Calculated properties

With r2SCAN+rVV10, we obtain for 1T-MoS2 (P-3m1) an electrons per atom (filled shells, Mo 4d) of 5.1, a band centre from the Fermi level (filled shells, Mo 4d) of -3.88 eV, an electrons per atom (filled shells, S 3p) of 4.3 and a band centre from the Fermi level (filled shells, S 3p) of -4.16 eV. Calculations on orthorhombic SmInS3 (Pnma) with HSE06+D3 yield an energy above competing phases of 36 meV/atom. With r2SCAN, we obtain for monoclinic Pb2Cu(PO4)2 (C2/m) a mean electron effective mass of 11.00 electron masses. Calculations on orthorhombic La2PdCu5 (Cmcm) with r2SCAN yield an interband ε2 (0.5 eV) of 94, an interband ε2 (0.75 eV) of 58, an interband ε2 (1 eV) of 39, an interband ε2 (1.25 eV) of 28, an interband ε2 (1.5 eV) of 20 and an interband ε2 (2 eV) of 13.